First-principles data

K3Ta3O6(BO3)2 (P-62m), electron transport by HSE06 with spin–orbit coupling → thermopower S with 1e+18 carriers/cm³ at 600 K -544 μV/K, thermopower S with 1e+19 carriers/cm³ at 600 K -348 μV/K, thermopower S with 1e+20 carriers/cm³ at 600 K -175 μV/K, thermopower S with 1e+21 carriers/cm³ at 600 K -68 μV/K
CdH2P2O7 (C2/c) by DFT (r2SCAN) → 11 component of the elastic stiffness tensor in Voigt notation 123 GPa, 12 component of the elastic stiffness tensor in Voigt notation 42.7 GPa, 13 component of the elastic stiffness tensor in Voigt notation 49.1 GPa, 22 component of the elastic stiffness tensor in Voigt notation 110 GPa, 23 component of the elastic stiffness tensor in Voigt notation 39.8 GPa, 33 component of the elastic stiffness tensor in Voigt notation 62.9 GPa
Ag3Cd3Ga11Te20 (R3), temperature: 300 by Boltzmann equation in PET-MAD, on a structure that the potential relaxed and DFT didn't → off-diagonal fraction κ_OD/κ_L at 300 K (phonon Boltzmann transport, MLFF) 19.55 %, relative weight of the four-phonon channel in the scattering of phonons that carry heat, from MLIP-based Boltzmann transport at 300 K 20.4 %, MFP below which phonons contribute 50% of κ_lat at 300 K (ML potential, BTE) 86.7 nm, BTE-calculated a-axis lattice thermal conductivity κ_L at T = 300 K using a machine learning potential (MLP) 0.50 W/m-K, bb component of the lattice thermal conductivity tensor at 300 K (BTE with MLIP force constants) 0.50 W/m-K, MLIP-based BTE lattice thermal conductivity along c at 300 K 0.59 W/m-K
LaNi2GeSb (P4/nmm) by PET-OMat-S (machine-learned potential) → shear modulus (VRH average) 33.24 GPa, Young's modulus (Voigt–Reuss–Hill average) 90.03 GPa, elastic stiffness constant C11 172.4 GPa, elastic stiffness constant C12 60.19 GPa, elastic stiffness constant C13 75.62 GPa, elastic stiffness constant C33 157.7 GPa
Ca3AlO (Pm-3m) by DFT (r2SCAN) → per-atom electron population of the occupied Al(3p) states 3.5, Al 3p-band center vs. E_F (occupied states) -0.87 eV, per-atom electron population of the occupied O(2p) states 5.4, O 2p-band center vs. E_F (occupied states) -4.49 eV
Ca2ZnIn2 (C2/m) by DFT (r2SCAN) → imaginary part of the dielectric constant due to interband transitions at 3 eV 9.0, imaginary part of the dielectric constant due to interband transitions at 5 eV 4.8
Cs5NiO2(O2)2 (P-1) by Boltzmann equation in r2SCAN+U → mean phonon Γ/ω at 300 K (r2SCAN+U BTE) 9.05 %
Li3SbO4 (P2/c), V(O), at (x, y, z) = (0.26, 0.14, 0.02), Wyckoff 4g by r2SCAN with HSE06 band edges (remark: further charges may be stable) → 0–0 transition energy for electron capture starting from charge state +1 2.73 eV, E_rel (e⁻ capture at q = +1) 1.37 eV, average phonon energy for electron capture in charge state +1 61 meV, lower-bound Huang-Rhys factor for capture of an electron by the defect with charge +1 22.6, classical electron capture barrier ΔE_b (initial charge +1) 0.34 eV, emission peak energy for radiative electron capture in charge state +1 1.36 eV